rVV10 predicts that LiSe8 (space group C2/m, No. 12) has a mean distance from Se to its nearest neighbour of 2.235 Å.